First-principles data

- Mg5Pd (P4/mmm): r²SCAN flat-surface solar absorptance 12 %, −ε_1/ε_2 at 532 nm 3.10, reflectivity R(λ = 532 nm) 87 %, T_vis (daylight, 10 nm thick film) 31 %